DFT results

Compound & Space group & Case & Functional & Remark & Energy of formation [eV per atom] \\
\hline
tetragonal CaIrGa$_6$ & P4/mmm, No. 123 & - & DFT-LDA & doubtful: it includes the strain energy of another functional's geometry & -0.4 \\
monoclinic C$_9$H$_{15}$ClN$_2$O$_3$ & P2$_1$, No. 4 & - & r2SCAN+rVV10 & - & -0.4 \\
trigonal Lu$_{12}$VMo$_4$ReFe$_{18}$ & P$\bar{3}$m1, No. 164 & - & r2SCAN meta-GGA & - & 0.0 \\
Sb$_2$S$_{1.875}$Se$_{1.125}$ & Pnma, No. 62 & randomly substituted solid solution & r2SCAN+rVV10 & - & -0.3 \\
Ce$_2$Se$_6$Tl$_2$U & C2/m & - & r2SCAN+rVV10 & - & -1.5 \\
orthorhombic Cs$_2$AgMnSe$_4$ & Fddd, No. 70 & - & r2SCAN+rVV10 & - & -0.8 \\
orthorhombic C$_3$H$_5$N$_3$O$_8$ & Cmc2$_1$, No. 36 & - & r2SCAN+rVV10 & - & -0.3 \\
triclinic C$_{11}$H$_{10}$Cu$_2$I$_2$N$_2$S & P$\bar{1}$, No. 2 & - & r2SCAN+rVV10 & - & 0.0 \\
YPdPtAl & P-3m1 & - & r2SCAN meta-GGA & - & -1.1 \\
monoclinic In$_2$Al$_3$GaP$_4$Sb$_2$ & Cm, No. 8 & - & DFT-LDA & doubtful: it includes the strain energy of another functional's geometry & -0.3 \\
tetragonal Ti$_3$Si$_4$ & I4/mmm, No. 139 & - & r2SCAN meta-GGA & - & -0.3 \\
monoclinic AlNbO$_4$ & P2/c, No. 13 & - & DFT-LDA & - & -3.2 \\
K2SrCdSb2 & Pmc21 & - & r2SCAN meta-GGA & - & -0.8 \\
Mg2CdS3 & Fdd2 & - & r2SCAN meta-GGA & - & -1.4 \\
orthorhombic Y$_{11}$Mg$_9$Ag$_4$ & Cmmm, No. 65 & - & r2SCAN meta-GGA & - & -0.2 \\
layered antiperovskite Na$_4$OI$_2$ & - & - & r2SCAN meta-GGA & - & -1.5 \\